Calculated properties

We ran DFT-r2SCAN on monoclinic Sr2Pd2Pb (C2/c) and found that its energy above hull is 18 meV/atom, its cohesive energy is 3.60 eV/atom, its states at Fermi level is 0.63 per eV per atom, its unenhanced Sommerfeld coefficient is 7.35 mJ/(mol K²), its density is 7.53 g/cm³ and its formation energy with spin-orbit coupling is -0.685 eV/atom.

We ran DFT-r2SCAN on orthorhombic BaCo2Ge2 (Fddd) and found that its energy above hull is 93 meV/atom, its cohesive energy is 4.14 eV/atom, its states at Fermi level is 0.47 per eV per atom, its unenhanced Sommerfeld coefficient is 5.50 mJ/(mol K²) and its density is 6.74 g/cm³.

We ran DFT-r2SCAN on rhombohedral Co2IrAl4 (R-3m) and found that its energy above hull is 136 meV/atom, its cohesive energy is 4.97 eV/atom, its states at Fermi level is 0.59 per eV per atom, its unenhanced Sommerfeld coefficient is 9.66 mJ/(mol K²), its density is 7.40 g/cm³ and its formation energy with spin-orbit coupling is -0.544 eV/atom.

When tetragonal VNi5Cu2 (I4/mmm) is calculated with DFT-r2SCAN, the energy above hull is 21 meV/atom, the cohesive energy is 4.56 eV/atom, the states at Fermi level is 0.52 per eV per atom, the unenhanced Sommerfeld coefficient is 9.84 mJ/(mol K²) and the density is 9.00 g/cm³.

We ran r2SCAN+rVV10 on hexagonal BaPdBi (P6_3/mmc) and found that its energy above hull is 6 meV/atom, its cohesive energy is 3.91 eV/atom, its states at Fermi level is 0.88 per eV per atom, its unenhanced Sommerfeld coefficient is 6.18 mJ/(mol K²), its density is 8.03 g/cm³ and its formation energy with spin-orbit coupling is -0.829 eV/atom.

We ran DFT-r2SCAN on monoclinic Y6C3OS2 (C2/m) and found that its energy above hull is 64 meV/atom, its cohesive energy is 6.31 eV/atom, its states at Fermi level is 0.014 per eV per atom, its unenhanced Sommerfeld coefficient is 0.4 mJ/(mol K²) and its density is 5.02 g/cm³.

We ran DFT-r2SCAN on hexagonal Fe6BP2 (P-62m) and found that its energy above hull is 27 meV/atom, its cohesive energy is 4.82 eV/atom, its states at Fermi level is 0.57 per eV per atom, its unenhanced Sommerfeld coefficient is 11.97 mJ/(mol K²) and its density is 7.24 g/cm³.

When orthorhombic Ca5Au (Pnma) is calculated with DFT-r2SCAN, the energy above hull is 2 meV/atom, the cohesive energy is 2.64 eV/atom, the states at Fermi level is 0.99 per eV per atom, the unenhanced Sommerfeld coefficient is 13.98 mJ/(mol K²), the density is 3.00 g/cm³ and the formation energy with spin-orbit coupling is -0.341 eV/atom.

When cubic MgVRhIr (F-43m) is calculated with DFT-r2SCAN, the energy above hull is 78 meV/atom, the cohesive energy is 5.22 eV/atom, the states at Fermi level is 0.89 per eV per atom, the unenhanced Sommerfeld coefficient is 8.44 mJ/(mol K²), the density is 10.96 g/cm³ and the formation energy with spin-orbit coupling is -0.475 eV/atom.

We ran r2SCAN+U on BaMnAsO6 (P312) and found that its energy above hull is 121 meV/atom, its states at Fermi level is 0.14 per eV per atom, its unenhanced Sommerfeld coefficient is 3.06 mJ/(mol K²) and its density is 4.90 g/cm³.

We ran DFT-r2SCAN on orthorhombic Y3Al (Pmmn) and found that its energy above hull is 70 meV/atom, its cohesive energy is 4.17 eV/atom, its states at Fermi level is 0.92 per eV per atom, its unenhanced Sommerfeld coefficient is 8.72 mJ/(mol K²) and its density is 4.43 g/cm³.

When orthorhombic LaMgIrZn2 (Imm2) is calculated with DFT-r2SCAN, the energy above hull is 54 meV/atom, the cohesive energy is 3.60 eV/atom, the states at Fermi level is 0.43 per eV per atom, the unenhanced Sommerfeld coefficient is 5.05 mJ/(mol K²), the density is 8.01 g/cm³ and the formation energy with spin-orbit coupling is -0.442 eV/atom.